Simulation summary

Compound  Symmetry  Method  Result
CoNi<sub>5</sub>  Cmmm, #65  SevenNet-0 (machine-learned potential)  unit cell volume 130.3 Å³; number of atoms in the cell 12
Ga<sub>3</sub>Al<sub>2</sub>As<sub>5</sub>  R3m, #160  GGA-PBE  unit cell volume (hexagonal axes) 709.9 Å³; number of formula units Z 3; volume per atom 23.66 Å³
LaCoSi<sub>3</sub>  Cmmm, #65  r²SCAN  unit cell volume 358.2 Å³; number of atoms in the cell 20
K2CaMgAs2  P-4m2  r²SCAN  unit cell volume (6 atoms) 179.0 Å³